Mg4Ni2TiO8 [I4/mmm] | r²SCAN+U | largest atomic moment: 1.66 μB | magnetisation: 0.00 T | lead of parallel spins over the best other order: -118 meV per magnetic atom
NbWCo6 [P-6m2] | PET-OMat-S (machine-learned potential) | shear modulus (Hill average): 124.4 GPa | Young's modulus (Hill average): 317.9 GPa | elastic constant C11: 419.5 GPa | elastic constant C12: 169.5 GPa | elastic constant C13: 129.9 GPa | elastic constant C33: 445.6 GPa
IrF4 [Fdd2] | r²SCAN | magnetic moment: 0.20 μB/atom
monoclinic GaAlO3 [C2/m] | r²SCAN | density: 4.89 g/cm³ | cohesive energy: 5.69 eV/atom